{"formula": "WMo", "sg": "P2_1/m, monoclinic", "xc": "SevenNet-l3i5 (machine-learned potential)", "cell volume V [Å³]": 64.26, "number of formula units Z": 2, "volume per atom [Å³]": 16.06}
{"formula": "MgAgCl3", "sg": "P2_1/m, monoclinic", "xc": "DFT-PBEsol", "cell volume V (10 atoms) [Å³]": 232.5, "volume per atom [Å³]": 23.25}
{"formula": "RbAg3I6", "sg": "Cmmm, orthorhombic", "xc": "PET-OMAD-S (machine-learned potential)", "cell volume V [Å³]": 714.1, "number of atoms in the cell": 20}
{"formula": "Mg6TiO8", "sg": "Fm-3m, cubic", "xc": "DFT (r2SCAN)", "cell volume V (Z = 4) [Å³]": 595.4}